compound; symmetry; case; functional; result
monoclinic ThB2O5; C2/c; holes; r2SCAN + spin-orbit coupling; "Seebeck coefficient at 300 K (doping 1e+18 per cm³) 692 μV/K; Seebeck coefficient at 300 K (doping 1e+19 per cm³) 495 μV/K; Seebeck coefficient at 300 K (doping 1e+20 per cm³) 301 μV/K; Seebeck coefficient at 300 K (doping 1e+21 per cm³) 134 μV/K"
LiBeH3; P-1; -; r2SCAN shifted to the HSE06 gap; "onset of direct absorption at 1 per μm 6.22 eV; theoretical onset above band gap 0.20 eV; onset of direct absorption at 10 per μm 6.38 eV; direct absorption at 589 nm 0.00 per μm; efficiency of an ideal solar cell 0.5 μm thick by direct absorption 0.0 %"